Computed values

Within r2SCAN meta-GGA, BeGaInSe4 [I-4, No. 82] is found to have a magnetic moment of 0.00 μB/formula unit. O6SbY3 [R3, No. 146] was studied in r2SCAN meta-GGA, where its magnetic moment equals 0.00 μB/formula unit. Within r2SCAN meta-GGA, Cr3GaMg2S8 [R-3m, No. 166] is found to have a magnetic moment of 0.00 μB/formula unit. Ag2SO3 [P21/c] was studied in r2SCAN meta-GGA, where its magnetic moment equals 0.00 μB/formula unit. AsSZr [P4/nmm, No. 129] was studied in r²SCAN+rVV10, where its magnetic moment equals 0.00 μB/formula unit. Nb2Si2V [P4/mbm, No. 127] was studied in r2SCAN meta-GGA, where its magnetic moment equals 0.93 μB/formula unit. Ru2FePd5 [I4/mmm] was studied in HSEsol (remark: not the ground state), where its magnetic moment equals 9.82 μB/formula unit. Within DFT (PBEsol), ClO2U [Cmcm, No. 63] (remark: the magnetic order is undecided) is found to have a magnetic moment of 0.00 μB/formula unit. Co2Nb2Ti5Zn [P4/mbm, No. 127] was studied in r2SCAN meta-GGA, where its magnetic moment equals 0.00 μB/formula unit. Ge2ThY [Cmcm, No. 63] was studied in r2SCAN meta-GGA, where its magnetic moment equals 0.00 μB/formula unit. Cr2IrSe5 [P2/c, No. 13] was studied in r²SCAN+rVV10, where its magnetic moment equals 6.04 μB/formula unit. O6SnTa2 [Cm, No. 8] was studied in r2SCAN meta-GGA, where its magnetic moment equals 0.00 μB/formula unit.